Q: What does r²SCAN give for Ta6CoAs2 [P-62m]?
A: The N_5d(EF) of Ta in states/(eV·Ta atom) is 0.86, the N_3d(EF) of Co in states/(eV·Co atom) is 1.06, the N_4s(EF) of As in states/(eV·As atom) is 0.026 and the N_4p(EF) of As in states/(eV·As atom) is 0.19.

Q: What does r²SCAN give for In3PdMg4 [#123]?
A: The 11 component of the elastic stiffness tensor in Voigt notation is 83.1 GPa, the 12 component of the elastic stiffness tensor in Voigt notation is 37.9 GPa, the 13 component of the elastic stiffness tensor in Voigt notation is 47.1 GPa, the 33 component of the elastic stiffness tensor in Voigt notation is 68.2 GPa, the 44 component of the elastic stiffness tensor in Voigt notation is 18.5 GPa and the 66 component of the elastic stiffness tensor in Voigt notation is 34.8 GPa.

Q: What does r²SCAN give for AuMgYb [#62]?
A: The mean Bader atomic volume of ytterbium is 18.3 Å^3, the mean Bader atomic volume of magnesium is 8.0 Å^3 and the mean Bader atomic volume of gold is 41.9 Å^3.

Task: estimate the r²SCAN result for Ni5Hf [#65].
Answer: volume per atom 11.9 Å3/atom

Q: What does r2SCAN+rVV10 give for the Au(100)/Ba2PCl(10-14) interface (remark: this method failed a lab check: work of separation)?
A: The work of separation per unit area is 1.37 J/m2.

Q: What does HSE06 give for the (110) surface of ordered Hf0.5Zr1.5Au [#99] (slab thickness = 6.9 Å) (remark: doubtful: it includes the strain energy of another functional's geometry)?
A: The surface energy σ is 1.96 J/m2.

Q: What does r2SCAN, against HSE06's band edges give for the point defect Zn_{i} in Al4GeO8 [#12]?
A: The EC − ED is 2.48 eV and the depth of the deepest CTL from the closest band edge is 2.48 eV.

Q: What does rSCAN give for Ti2MoSi6 [C222] (remark: doubtful: it includes the strain energy of another functional's geometry)?
A: The formation enthalpy is -0.51 eV/atom.

Task: estimate the r2SCAN+U result for WCrMnO6 [#2].
Answer: antiferromagnetic transition temperature 96 K, TMF 188 K and Weiss constant θ 75 K

Task: estimate the rev-vdW-DF2 result for WSSe [#156].
Answer: formation enthalpy -0.75 eV/atom

Task: estimate the GLLB-SC result for C16H24B2P2 [#2] (2 GPa).
Answer: electron band mass 2.46 m₀

Q: What does r²SCAN give for HgZnS2 [R3m]?
A: The formation enthalpy is -0.56 eV/atom.

Q: What does HSE06 give for TaZrAg [#67]?
A: The DOS within ~0.2 eV of EF is 0.820 states/eV per atom.

Q: What does r²SCAN give for BiSmO4 [#15]?
A: The distance between the nearest bismuth and oxygen atoms is 2.02 Å and the distance between the nearest samarium and oxygen atoms is 2.34 Å.

Task: estimate the PBEsol result for ordered Ba0.5Ca0.5N2 [#5].
Answer: elastic Debye temperature θD 353.0 K

Task: estimate the r2SCAN with HSE06 band edges result for the point defect O_{N} in Sr2CN2Cl2 [#12] (remark: further charges may be stable).
Answer: emission bandwidth at 300 K for hole capture by a center of charge 0 1.11 eV

Task: estimate the SevenNet-l3i5+D3(BJ) (machine-learned potential) result for Cd2YPO6 [#148] (remark: without LO-TO splitting).
Answer: maximum zone-center phonon frequency (no LO-TO splitting) 726 cm^-1

Task: estimate the r2SCAN+rVV10 shifted to the HSE06 gap result for ZnIn2Se4 [P-42m].
Answer: calculated energy difference ΔE (absorption onset minus band gap) 0.05 eV, threshold energy for direct absorption of 10 per micrometer 3.02 eV, direct absorption coefficient at 589 nm 2.7 per μm and theoretical maximum power conversion efficiency of a 0.5 μm thick solar cell from direct absorption 23.6 %

Task: estimate the r²SCAN result for Zn3PdLa3 [#44].
Answer: 11 component of the elastic stiffness tensor in Voigt notation 50.8 GPa, 12 component of the elastic stiffness tensor in Voigt notation 34.1 GPa, 13 component of the elastic stiffness tensor in Voigt notation 35.4 GPa, 22 component of the elastic stiffness tensor in Voigt notation 78.4 GPa, 23 component of the elastic stiffness tensor in Voigt notation 45.0 GPa and 33 component of the elastic stiffness tensor in Voigt notation 71.7 GPa

Task: estimate the r²SCAN result for Ba5TiN4F2 [Amm2].
Answer: ΔE(VB1–VB2) 0.00 eV

Task: estimate the r²SCAN result for La5Pd2Au5 [C2/m].
Answer: G-modulus 18.2 GPa, elastic modulus 50.5 GPa, Poisson's ratio ν 0.39, density 10.2 g cm⁻³, bulk modulus 76.0 GPa and universal anisotropy index A^U 0.58

Task: estimate the r2SCAN+rVV10 result for Ag3Hg2In3Te8 [P-4].
Answer: ∂Eg/∂p 53.2 meV/GPa, calculated bandgap volume deformation potential αV -2.36 eV, calculated change in the smallest direct energy gap per unit volumetric strain -2.36 eV and bulk modulus 44.3 GPa

Q: What does LDA+SOC give for MoTi4Nb [#156]?
A: The DOS within ~0.2 eV of EF is 1.513 states/eV per atom.

Task: estimate the LDA result for NbInO4 [#88] (remark: doubtful: it includes the strain energy of another functional's geometry).
Answer: formation enthalpy -2.54 eV/atom

Q: What does r2SCAN+rVV10 give for Cd2SiAs2Br2 [#115]?
A: The volume per atom is 27.4 Å3/atom.

Task: estimate the r²SCAN result for BiBa2TeO6 [#225].
Answer: lightness (L*) 53, CIE 1976 a* coordinate -8, CIELAB b* 3 and CIELAB chroma C* 9

Q: What does r2SCAN + SOC give for holes in Ruddlesden-Popper Zr3Ba4S10 [#139] (remark: The undoped crystal's own electrons and holes change the coefficient by 10 μV/K or more up to 10¹⁸ per cm³ at 600 K and up to 10¹⁹ at 900 K, and the second set's often at heavier doping and lower temperature too. Those values, of which some even have their sign reversed, hang on the gap, and on giving electrons and holes the same relaxation time. r2SCAN usually makes a gap too narrow. HSE06 gives these bands a gap of 1.18 eV)?
A: The thermopower S with 1e+18 carriers/cm³ at 300 K is 648 μV K⁻¹, the thermopower S with 1e+19 carriers/cm³ at 300 K is 451 μV K⁻¹, the thermopower S with 1e+20 carriers/cm³ at 300 K is 268 μV K⁻¹ and the thermopower S with 1e+21 carriers/cm³ at 300 K is 104 μV K⁻¹.

Task: estimate the r2SCAN+rVV10 with HSE06 band edges result for Te vacancy in Te2SO7 [Pmn21] (in the growth that favours it most) (remark: further charges may be stable; The perfect crystal gains by a distortion that a defect or a carrier set off in another calculation, so it is probably unstable at 0 K, and these numbers are for the undistorted form).
Answer: formation energy (charge 0, Fermi level at VBM) 4.48 eV, formation energy (charge -1, Fermi level at VBM) 6.39 eV, formation energy (charge -2, Fermi level at VBM) 7.34 eV, formation energy (charge -3, Fermi level at VBM) 8.31 eV and formation energy (charge -4, Fermi level at VBM) 10.08 eV

Task: estimate the r2SCAN + SOC result for holes in CsKNa2Li12Si4O16 [I4/m] (remark: The holes are so heavy that they may hop rather than move in bands, which the calculation assumes).
Answer: thermopower S with 1e+18 carriers/cm³ at 300 K 704 μV K⁻¹, thermopower S with 1e+19 carriers/cm³ at 300 K 506 μV K⁻¹, thermopower S with 1e+20 carriers/cm³ at 300 K 309 μV K⁻¹ and thermopower S with 1e+21 carriers/cm³ at 300 K 125 μV K⁻¹

Task: estimate the HSE06 result for InNaRb2I4 [#10] ((100) plane strained biaxially by +1.5%).
Answer: calculated band-gap energy 3.49 eV

Task: estimate the DD-RSH-CAM result for the point defect Va_{O} in Ag2TeO3 [#14] (remark: further charges may be stable; From another starting structure this defect rearranged the whole cell, so a lower form exists, its energies are upper limits, and its levels may be wrong).
Answer: (+/2+) thermodynamic transition level above the valence band edge 0.88 eV, (+/2+) thermodynamic transition level below the conduction band edge 3.18 eV, (0/+) thermodynamic transition level above the valence band edge 1.48 eV and (0/+) thermodynamic transition level below the conduction band edge 2.58 eV

Q: What does r²SCAN give for ZnNi3Fe2 [#123]?
A: The m(Fe) is 3.00 μ_B and the m(Zn) is -0.03 μ_B.